Simulation summary

When Pd4Ge in P2/m, no. 10 is calculated with MACE-MPA-0 (machine-learned potential), the cell volume V is 81.25 Å³ and the number of formula units Z is 1.

When ordered SbOBr0.5I0.5 in P4mm, no. 99 is calculated with PET-OMat-S+D3(BJ) (machine-learned potential), the unit cell volume (6 atoms) is 127.0 Å³.

We ran GGA-PBE on Nb2CN in C2/m, no. 12 and found that its unit-cell volume is 265.5 Å³ and its number of formula units Z is 6.

We ran LAK on Cu2ZrBi2 in P-3m1, no. 164 and found that its unit-cell volume is 131.4 Å³, its number of atoms in the cell is 5 and its volume per atom is 26.27 Å³.

We ran r²SCAN on YRhZn in Pnma, no. 62 and found that its volume of the unit cell (12 atoms) is 224.2 Å³.

We ran r²SCAN on Mg4B6O12Te in I-43m, no. 217 and found that its conventional cell volume is 476.1 Å³ and its number of formula units Z is 2.

We ran r²SCAN+U on beta-MgMoO4 in C2/m and found that its unit cell volume is 642.2 Å³ and its number of atoms in the cell is 48.

When Fe2Al3Si in Fd-3m, no. 227 is calculated with r²SCAN, the unit cell volume is 1213 Å³, the number of atoms in the cell is 96 and the volume per atom is 12.64 Å³.

We ran r²SCAN on Ba2ZnF8 in C2/m, no. 12 and found that its volume of the unit cell is 323.8 Å³ and its number of atoms in the cell is 22.

We ran r²SCAN on Sr2Pd2Sb in Immm, no. 71 and found that its unit cell volume is 251.8 Å³ and its number of formula units Z is 2.

When laurite (RuS2) is calculated with GGA-PBEsol, the unit cell volume is 174.0 Å³ and the number of atoms in the cell is 12.

When K2CoInH6 in Fm-3m, no. 225 is calculated with r²SCAN, the conventional cell volume is 502.0 Å³ and the number of formula units Z is 4.